DFT results

formula	space group	functional	result
orthorhombic BaSrMn$_{2}$As$_{4}$	Amm2	DFT-r2SCAN	conventional cell volume (32 atoms) 799.0 Å³
tetragonal Mn$_{4}$Cu	I4/mmm	DFT-r2SCAN	cell volume V 139.6 Å³; number of atoms in the cell 10
orthorhombic La$_{2}$Co$_{3}$	Immm	DFT-r2SCAN	volume of the unit cell 198.6 Å³; number of formula units Z 2; volume per atom 19.86 Å³
trigonal zirconium dibromide	P-3m1	DFT-PBE	cell volume V (Z = 1) 86.16 Å³